{"formula": "C17H22B10", "sg": "P-1", "xc": "HSE06+D3(BJ)", "remark": "doubtful: the cell isn't fully relaxed", "calculated direct gap E_g,dir [eV]": 2.834, "harmonic average of the effective mass of holes over crystal directions [mₑ]": 5.325}
{"formula": "MnPt2Au", "sg": "P4/mmm", "xc": "r2SCAN + SOC", "magnetic anisotropy constant K [MJ/m³]": 3.82, "magnetocrystalline energy [meV per magnetic atom]": 1.5, "magnetic anisotropy field H_K [T]": 11, "κ (magnetic hardness)": 2.58, "theoretical (BH)_max [kJ/m³]": 143, "magnetic polarization J (spin only) [T]": 0.85}